We ran DFT-r2SCAN on Mg3V2Al18 (Fd-3m) and found that its rms atomic displacement of magnesium per Cartesian direction at 0 K is 0.065 angstrom, its rms atomic displacement of vanadium per Cartesian direction at 0 K is 0.037 angstrom and its rms atomic displacement of aluminum per Cartesian direction at 0 K is 0.054 angstrom. When monoclinic SnZr2Ca3N6 (C2/m, No. 12) is calculated with DFT-r2SCAN, the rms atomic displacement of calcium per Cartesian direction at 0 K is 0.044 angstrom, the rms atomic displacement of zirconium per Cartesian direction at 0 K is 0.035 angstrom, the rms atomic displacement of tin per Cartesian direction at 0 K is 0.032 angstrom and the rms atomic displacement of nitrogen per Cartesian direction at 0 K is 0.054 angstrom. We ran r2SCAN+rVV10 on SrAl2Se4 (Cccm) and found that its rms atomic displacement of strontium per Cartesian direction at 0 K is 0.048 angstrom, its rms atomic displacement of aluminum per Cartesian direction at 0 K is 0.052 angstrom and its rms atomic displacement of selenium per Cartesian direction at 0 K is 0.045 angstrom. When monoclinic TiInCoS3 (P2_1/m, No. 11) is calculated with r2SCAN+rVV10, the rms atomic displacement of cobalt per Cartesian direction at 0 K is 0.047 angstrom, the rms atomic displacement of indium per Cartesian direction at 0 K is 0.056 angstrom, the rms atomic displacement of titanium per Cartesian direction at 0 K is 0.044 angstrom and the rms atomic displacement of sulfur per Cartesian direction at 0 K is 0.051 angstrom. We ran DFT-r2SCAN on orthorhombic MgBa4Si2N6 (Fddd, No. 70) and found that its rms atomic displacement of barium per Cartesian direction at 0 K is 0.039 angstrom, its rms atomic displacement of magnesium per Cartesian direction at 0 K is 0.052 angstrom, its rms atomic displacement of silicon per Cartesian direction at 0 K is 0.043 angstrom and its rms atomic displacement of nitrogen per Cartesian direction at 0 K is 0.062 angstrom. We ran DFT-r2SCAN on PdPtS2 (Pmna) and found that its rms atomic displacement of palladium per Cartesian direction at 0 K is 0.037 angstrom, its rms atomic displacement of platinum per Cartesian direction at 0 K is 0.031 angstrom and its rms atomic displacement of sulfur per Cartesian direction at 0 K is 0.043 angstrom. We ran DFT-r2SCAN on orthorhombic silver gallium sulfide and found that its rms atomic displacement of silver per Cartesian direction at 0 K is 0.054 angstrom, its rms atomic displacement of gallium per Cartesian direction at 0 K is 0.044 angstrom and its rms atomic displacement of sulfur per Cartesian direction at 0 K is 0.052 angstrom. We ran r2SCAN+U on Ca3Mo2O7 (Cc) and found that its rms atomic displacement of calcium per Cartesian direction at 0 K is 0.048 angstrom, its rms atomic displacement of molybdenum per Cartesian direction at 0 K is 0.031 angstrom and its rms atomic displacement of oxygen per Cartesian direction at 0 K is 0.057 angstrom. We ran DFT-r2SCAN on hexagonal Ga9Tl3O2S13 (P-6, No. 174) and found that its rms atomic displacement of thallium per Cartesian direction at 0 K is 0.057 angstrom, its rms atomic displacement of gallium per Cartesian direction at 0 K is 0.044 angstrom, its rms atomic displacement of oxygen per Cartesian direction at 0 K is 0.060 angstrom and its rms atomic displacement of sulfur per Cartesian direction at 0 K is 0.057 angstrom. When calcium metagermanate garnet is calculated with DFT-r2SCAN, the rms atomic displacement of calcium per Cartesian direction at 0 K is 0.046 angstrom, the rms atomic displacement of germanium per Cartesian direction at 0 K is 0.034 angstrom and the rms atomic displacement of oxygen per Cartesian direction at 0 K is 0.054 angstrom. We ran DFT-r2SCAN on trigonal Cd2SrP2 (P-3m1, No. 164) and found that its rms atomic displacement of strontium per Cartesian direction at 0 K is 0.043 angstrom, its rms atomic displacement of cadmium per Cartesian direction at 0 K is 0.043 angstrom and its rms atomic displacement of phosphorus per Cartesian direction at 0 K is 0.051 angstrom. We ran DFT-r2SCAN on tetragonal aluminum phosphate (I-4, No. 82) and found that its rms atomic displacement of aluminum per Cartesian direction at 0 K is 0.047 angstrom, its rms atomic displacement of phosphorus per Cartesian direction at 0 K is 0.043 angstrom and its rms atomic displacement of oxygen per Cartesian direction at 0 K is 0.064 angstrom. When orthorhombic ZrGeTe4 (Cmc2_1, No. 36) is calculated with r2SCAN+rVV10, the rms atomic displacement of zirconium per Cartesian direction at 0 K is 0.037 angstrom, the rms atomic displacement of germanium per Cartesian direction at 0 K is 0.043 angstrom and the rms atomic displacement of tellurium per Cartesian direction at 0 K is 0.040 angstrom. We ran DFT-r2SCAN on LiGaSi (F-43m) and found that its rms atomic displacement of lithium per Cartesian direction at 0 K is 0.092 angstrom, its rms atomic displacement of gallium per Cartesian direction at 0 K is 0.043 angstrom and its rms atomic displacement of silicon per Cartesian direction at 0 K is 0.050 angstrom. We ran r2SCAN+rVV10 on triclinic ZnC6H2O4N2·2H2O (P-1, No. 2) and found that its rms atomic displacement of zinc per Cartesian direction at 0 K is 0.048 angstrom, its rms atomic displacement of carbon per Cartesian direction at 0 K is 0.058 angstrom, its rms atomic displacement of oxygen per Cartesian direction at 0 K is 0.070 angstrom, its rms atomic displacement of nitrogen per Cartesian direction at 0 K is 0.058 angstrom and its rms atomic displacement of hydrogen per Cartesian direction at 0 K is 0.133 angstrom. When tetragonal MnBa2O4 (I4/mmm, No. 139) is calculated with r2SCAN+U, the rms atomic displacement of barium per Cartesian direction at 0 K is 0.034 angstrom, the rms atomic displacement of manganese per Cartesian direction at 0 K is 0.038 angstrom and the rms atomic displacement of oxygen per Cartesian direction at 0 K is 0.059 angstrom.